Calculated properties

18H-SiC (P3m1, No. 156)
functional: DFT-r2SCAN
first-order pressure coefficient of the electronic gap: 0.4 meV/GPa
calculated band gap volume deformation potential: -0.09 eV
calculated hydrostatic deformation potential of the lowest direct gap (dE/d ln V): -0.35 eV
K: 228 GPa
expt.: SiC (3C, F-43m): pressure slope of the gap = -3.4 meV/GPa (from re-analysis of measured pressure data); SiC (phase not stated): bulk modulus = 224 GPa

Rb₂GeSi₃O₉ (P6₃/m, No. 176)
functional: DFT-r2SCAN
first-order pressure coefficient of the electronic gap: 84.3 meV/GPa
calculated band gap volume deformation potential: -7.80 eV
calculated hydrostatic deformation potential of the lowest direct gap (dE/d ln V): -7.09 eV
K: 92.5 GPa

In7IrVO8 (F-43m)
functional: DFT-r2SCAN
first-order pressure coefficient of the electronic gap: 36.6 meV/GPa
calculated band gap volume deformation potential: -4.81 eV
calculated hydrostatic deformation potential of the lowest direct gap (dE/d ln V): -4.76 eV
d ln μ/d ln V of the magnetic moment μ: 0.08
K: 131 GPa

GdH3 (P-3c1)
functional: DFT-r2SCAN
first-order pressure coefficient of the electronic gap: -27.5 meV/GPa
calculated band gap volume deformation potential: 2.15 eV
calculated hydrostatic deformation potential of the lowest direct gap (dE/d ln V): 2.15 eV
d ln μ/d ln V of the magnetic moment μ: 0.01
K: 78.1 GPa
expt.: bulk modulus = 80 GPa (hcp, pressure derivative fixed at 4, X-ray compression)

Na₂ZnGe₂S₆ (Cc, No. 9)
functional: DFT-r2SCAN
first-order pressure coefficient of the electronic gap: -8.3 meV/GPa
calculated band gap volume deformation potential: 0.20 eV
K: 23.4 GPa

Fe₁₄O₁₅ (P1̄, No. 2)
functional: r2SCAN+U
first-order pressure coefficient of the electronic gap: -6.0 meV/GPa
calculated band gap volume deformation potential: 1.02 eV
d ln μ/d ln V of the magnetic moment μ: 0.11
K: 170 GPa

CsNbN₂ (Fd3̄m, No. 227)
functional: DFT-r2SCAN
first-order pressure coefficient of the electronic gap: 30.1 meV/GPa
calculated band gap volume deformation potential: -3.12 eV
calculated hydrostatic deformation potential of the lowest direct gap (dE/d ln V): -3.15 eV
K: 104 GPa

Ca₂TaWO₆ (P2₁/c, No. 14)
functional: r2SCAN+U
first-order pressure coefficient of the electronic gap: -13.6 meV/GPa
calculated band gap volume deformation potential: 2.41 eV
calculated hydrostatic deformation potential of the lowest direct gap (dE/d ln V): 2.25 eV
d ln μ/d ln V of the magnetic moment μ: 0.19
K: 177 GPa

C7H4O2ClF (P-1)
functional: r2SCAN+rVV10
first-order pressure coefficient of the electronic gap: -131 meV/GPa
calculated band gap volume deformation potential: 1.85 eV
calculated hydrostatic deformation potential of the lowest direct gap (dE/d ln V): 1.88 eV
K: 14.1 GPa

ThRu₄P₁₂ (Im3̄, No. 204)
functional: DFT-r2SCAN
first-order pressure coefficient of the electronic gap: -1.2 meV/GPa
calculated band gap volume deformation potential: 0.21 eV
calculated hydrostatic deformation potential of the lowest direct gap (dE/d ln V): 2.93 eV
K: 178 GPa

TiVO₄ (Pm, No. 6)
functional: r2SCAN+U
first-order pressure coefficient of the electronic gap: -26.1 meV/GPa
calculated band gap volume deformation potential: 4.37 eV
calculated hydrostatic deformation potential of the lowest direct gap (dE/d ln V): 2.61 eV
d ln μ/d ln V of the magnetic moment μ: 0.46
K: 167 GPa

NaNO (P2₁/c, No. 14)
functional: DFT-r2SCAN
first-order pressure coefficient of the electronic gap: -6.0 meV/GPa
calculated band gap volume deformation potential: 0.26 eV
calculated hydrostatic deformation potential of the lowest direct gap (dE/d ln V): 0.11 eV
K: 43.5 GPa

C₁₀H₈B₂N₄F₄ (C2/m, No. 12)
functional: r2SCAN+rVV10
first-order pressure coefficient of the electronic gap: -125 meV/GPa
calculated band gap volume deformation potential: 1.78 eV
calculated hydrostatic deformation potential of the lowest direct gap (dE/d ln V): 1.78 eV
K: 14.2 GPa

Na₂Ba₂B₁₀O₁₇(OH)₂ (C2, No. 5)
functional: DFT-r2SCAN
first-order pressure coefficient of the electronic gap: 79.4 meV/GPa
calculated band gap volume deformation potential: -6.87 eV
calculated hydrostatic deformation potential of the lowest direct gap (dE/d ln V): -6.87 eV
K: 86.5 GPa

Zn3TeO6 (R-3)
functional: DFT-r2SCAN
first-order pressure coefficient of the electronic gap: 43.2 meV/GPa
calculated band gap volume deformation potential: -5.90 eV
calculated hydrostatic deformation potential of the lowest direct gap (dE/d ln V): -4.16 eV
K: 136 GPa

ordered CdTe₀.₇₅S₀.₂₅ (Pmm2, No. 25)
functional: r2SCAN+rVV10
first-order pressure coefficient of the electronic gap: 46.6 meV/GPa
calculated band gap volume deformation potential: -2.17 eV
calculated hydrostatic deformation potential of the lowest direct gap (dE/d ln V): -2.17 eV
K: 46.4 GPa

lomonosovite (Na₅Ti₂Si₂O₉(PO₄))
functional: DFT-r2SCAN
first-order pressure coefficient of the electronic gap: 17.7 meV/GPa
calculated band gap volume deformation potential: -1.60 eV
calculated hydrostatic deformation potential of the lowest direct gap (dE/d ln V): -1.37 eV
K: 90.5 GPa

CH₃Cl₃Te (P2₁/c, No. 14)
functional: r2SCAN+rVV10
first-order pressure coefficient of the electronic gap: 24.9 meV/GPa
calculated band gap volume deformation potential: -0.29 eV
calculated hydrostatic deformation potential of the lowest direct gap (dE/d ln V): 0.17 eV
K: 11.8 GPa

TlSbP₂Se₆ (P2₁, No. 4)
functional: r2SCAN+rVV10
first-order pressure coefficient of the electronic gap: -178 meV/GPa
calculated band gap volume deformation potential: 3.73 eV
calculated hydrostatic deformation potential of the lowest direct gap (dE/d ln V): 3.63 eV
K: 20.9 GPa

CoPO₄ (Pnma, No. 62)
functional: r2SCAN+U
first-order pressure coefficient of the electronic gap: 15.1 meV/GPa
calculated band gap volume deformation potential: -0.91 eV
calculated hydrostatic deformation potential of the lowest direct gap (dE/d ln V): -1.15 eV
d ln μ/d ln V of the magnetic moment μ: 0.03
K: 59.9 GPa

Ag₂GeTeS₂ (Imm2, No. 44)
functional: r2SCAN+rVV10
first-order pressure coefficient of the electronic gap: 28.6 meV/GPa
calculated band gap volume deformation potential: -1.62 eV
calculated hydrostatic deformation potential of the lowest direct gap (dE/d ln V): -1.62 eV
K: 56.7 GPa

MgB₄ (Pnma, No. 62)
functional: DFT-r2SCAN
first-order pressure coefficient of the electronic gap: 3.3 meV/GPa
calculated band gap volume deformation potential: -0.53 eV
calculated hydrostatic deformation potential of the lowest direct gap (dE/d ln V): -2.53 eV
K: 162 GPa

Zn₄MnSe₄S (Imm2, No. 44)
functional: DFT-r2SCAN
first-order pressure coefficient of the electronic gap: 58.3 meV/GPa
calculated band gap volume deformation potential: -3.77 eV
calculated hydrostatic deformation potential of the lowest direct gap (dE/d ln V): -3.77 eV
d ln μ/d ln V of the magnetic moment μ: 0.13
K: 64.6 GPa

La₂OSeF₂ (P6₃/m, No. 176)
functional: DFT-r2SCAN
first-order pressure coefficient of the electronic gap: -1.1 meV/GPa
calculated band gap volume deformation potential: 0.09 eV
calculated hydrostatic deformation potential of the lowest direct gap (dE/d ln V): 0.09 eV
K: 80.2 GPa